Task: estimate the r2SCAN result for MgY2In (space group Immm, orthorhombic).
Answer: cell volume (Z = 2) 212.7 Å³ and volume per atom 26.58 Å³

Q: What does PET-OMat-S (machine-learned potential) give for Ta3Mn (space group Cmmm, orthorhombic)?
A: The cell volume (Z = 2) is 131.7 Å³ and the volume per atom is 16.46 Å³.

Q: What does r2SCAN give for Zr3BN (space group R-3, rhombohedral)?
A: The cell volume (hexagonal axes, 30 atoms) is 472.3 Å³.

Q: What does r²SCAN+rVV10 give for Ca5In2Sb6 (space group Pbam, orthorhombic)?
A: The cell volume (Z = 2) is 785.2 Å³.

Q: What does PET-MAD-S 1.6 (machine-learned potential) give for SnPo (space group F-43m, cubic)?
A: The cell volume (Z = 4) is 381.4 Å³.

Q: What does r2SCAN give for LiCa2AlC2 (space group Ibam, orthorhombic)?
A: The cell volume is 330.0 Å³ and the number of atoms in the cell is 24.

Q: What does r²SCAN+rVV10 give for Nb4Pt4In3Ga (space group I-42m, tetragonal)?
A: The cell volume is 469.0 Å³ and the number of formula units Z is 2.

Task: estimate the HSE06 result for B19 TiAu (space group Pmma, orthorhombic).
Answer: cell volume (4 atoms) 67.70 Å³